First-principles data

Sr$_4$ON$_2$ in Fd$\bar{3}$m, No. 227 | PET-MAD, harmonic, on a structure that the potential relaxed and DFT didn't | frequency of the softest zone-centre optic mode with a machine-learning interatomic potential (negative when imaginary) 80 cm-1 | MLIP highest zone-center phonon frequency without the non-analytical correction 443 cm-1 | lowest phonon frequency at cell-doubling wavevectors from a machine-learning potential (negative if imaginary) 45 cm-1 | MLIP minimum phonon frequency ω$_{min}$ (negative if imaginary, otherwise 0) 0 cm-1 | phonon ω$_{max}$ (MLIP) 450 cm-1 | ⟨ω$_{ph}$⟩ (ML potential) 209 cm-1
La$_2$Zn$_2$S$_5$ in Pnma, No. 62 | PET-MAD, harmonic, on a structure that the potential relaxed and DFT didn't | frequency of the softest zone-centre optic mode with a machine-learning interatomic potential (negative when imaginary) 37 cm-1 | MLIP highest zone-center phonon frequency without the non-analytical correction 366 cm-1 | lowest phonon frequency at cell-doubling wavevectors from a machine-learning potential (negative if imaginary) 21 cm-1 | MLIP minimum phonon frequency ω$_{min}$ (negative if imaginary, otherwise 0) 0 cm-1 | phonon ω$_{max}$ (MLIP) 367 cm-1 | ⟨ω$_{ph}$⟩ (ML potential) 179 cm-1
Sc$_2$HfSi in P4$_2$/n, No. 86 | PET-OMat, harmonic, on a structure that the potential relaxed and DFT didn't | frequency of the softest zone-centre optic mode with a machine-learning interatomic potential (negative when imaginary) -6 cm-1 | MLIP highest zone-center phonon frequency without the non-analytical correction 314 cm-1 | lowest phonon frequency at cell-doubling wavevectors from a machine-learning potential (negative if imaginary) 12 cm-1 | MLIP minimum phonon frequency ω$_{min}$ (negative if imaginary, otherwise 0) -6 cm-1 | phonon ω$_{max}$ (MLIP) 315 cm-1
Ag in P2/m | a learned potential, harmonic, on a structure that the potential relaxed and DFT didn't | frequency of the softest zone-centre optic mode with a machine-learning interatomic potential (negative when imaginary) -9 cm-1 | MLIP highest zone-center phonon frequency without the non-analytical correction 190 cm-1 | lowest phonon frequency at cell-doubling wavevectors from a machine-learning potential (negative if imaginary) -9 cm-1 | MLIP minimum phonon frequency ω$_{min}$ (negative if imaginary, otherwise 0) -9 cm-1 | phonon ω$_{max}$ (MLIP) 197 cm-1